First-principles data

Within r2SCAN+rVV10, Ga3Te4 [P-43m, no. 215] is found to have a plasma energy (minimum over polarisation directions) of 3.54 eV, a plasma frequency anisotropy ωp,mid/ωp,max along the principal axes of 1, a flat-surface solar absorptance of 65 %, a visible light transmittance of a film 10 nm thick of 54 %, a plasmonic FOM (−Re ε/Im ε) at 633 nm of 0.00 and a power reflection coefficient at 633 nm of 25 %.

K2Nd3Te2Se2S [R3m, no. 160] was studied in r2SCAN+rVV10, where its plasma energy (minimum over polarisation directions) equals 0.06 eV, its plasma frequency anisotropy ωp,mid/ωp,max along the principal axes equals 1, its flat-surface solar absorptance equals 74 %, its visible light transmittance of a film 10 nm thick equals 81 %, its plasmonic FOM (−Re ε/Im ε) at 633 nm equals 0.00 and its power reflection coefficient at 633 nm equals 34 %.

Ta4W [I4/m, no. 87] (wavelength: 1064, thickness: 10) was studied in PBEsol, where its plasma energy (minimum over polarisation directions) equals 6.70 eV, its plasma frequency anisotropy ωp,mid/ωp,max along the principal axes equals 0.85, its power reflection coefficient at 1064 nm equals 88 %, its plasmonic FOM (−Re ε/Im ε) at 1064 nm equals 2.27, its L* value equals 76 and its CIE a* equals 0.00.

Within r²SCAN, MgTaN2 [I41/amd, no. 141] is found to have a plasma energy (minimum over polarisation directions) of 2.89 eV, a plasma frequency anisotropy ωp,mid/ωp,max along the principal axes of 1, a flat-surface solar absorptance of 43 %, a visible light transmittance of a film 10 nm thick of 70 %, a plasmonic FOM (−Re ε/Im ε) at 633 nm of 0.00 and a power reflection coefficient at 633 nm of 67 %.

Within r²SCAN, cubic perovskite potassium bismuthate (wavelength: 633, thickness: 10) is found to have a plasma energy (minimum over polarisation directions) of 2.52 eV, a plasma frequency anisotropy ωp,mid/ωp,max along the principal axes of 1, a power reflection coefficient at 633 nm of 12 %, a plasmonic FOM (−Re ε/Im ε) at 633 nm of 0.00, a L* value of 46 and a CIE a* of -9.